We ran DFT (r2SCAN) on strontium tantalum niobium oxide (SrTa2Nb2O11) (Cm) and found that its cell volume V is 499.2 Å³ and its number of formula units Z is 2.
When Ba2Sr2Ta2O9 (P-3m1) is calculated with hybrid DFT (HSE06), the unit cell volume is 230.2 Å³, the number of formula units Z is 1 and the volume per atom is 15.35 Å³.